{"formula": "rhombohedral Bi2Te2S", "sg": "R-3m, No. 166", "xc": "PBE+D3(BJ)", "unit cell volume (hexagonal axes, Z = 3) [Å³]": 456.9, "volume per atom [Å³]": 30.46}
{"formula": "rhombohedral C4Cl3CoO4Pb", "sg": "R3, No. 146", "xc": "r²SCAN+D3(BJ)", "unit cell volume (hexagonal axes) [Å³]": 784.9, "number of formula units Z": 3}
{"formula": "tetragonal Mn2MoO6", "sg": "P42/mnm, No. 136", "xc": "r²SCAN+U", "conventional cell volume [Å³]": 192.6, "number of formula units Z": 2}
{"formula": "monoclinic Li2CoCrO4", "sg": "P2/m, No. 10", "xc": "r²SCAN+U", "conventional cell volume [Å³]": 66.88, "number of formula units Z": 1}
{"formula": "CaAu(BF4)F6", "sg": "P3", "xc": "r²SCAN+rVV10", "cell volume (13 atoms) [Å³]": 196.8}
{"formula": "TaP", "sg": "I41md", "xc": "DFT-r2SCAN", "unit cell volume (8 atoms) [Å³]": 126.1, "volume per atom [Å³]": 15.76}
{"formula": "monoclinic ordered ThSe1.5S0.5", "sg": "P21/m, No. 11", "xc": "r²SCAN+rVV10", "volume of the unit cell (12 atoms) [Å³]": 294.1}
{"formula": "monoclinic PdNiGeSi", "sg": "P21, No. 4", "xc": "DFT-r2SCAN", "conventional cell volume (Z = 2) [Å³]": 113.6}
{"formula": "cubic sodium manganese trifluoride", "sg": "Pm-3m, No. 221", "xc": "DFT-PBE", "remark": "not the ground state", "unit cell volume (Z = 1) [Å³]": 73.66}
{"formula": "tetragonal SrCo2B2", "sg": "I4/mmm, No. 139", "xc": "DFT-r2SCAN", "cell volume V [Å³]": 136.3, "number of formula units Z": 2}
{"formula": "Li", "sg": "Im-3m", "xc": "SCAN", "unit-cell volume (2 atoms) [Å³]": 41.97, "volume per atom [Å³]": 20.98}
{"formula": "C2H6Br5SeTa", "sg": "Cmc21", "xc": "PET-OMat-S+D3(BJ) (machine-learned potential)", "unit cell volume [Å³]": 1186, "number of atoms in the cell": 60, "volume per atom [Å³]": 19.77}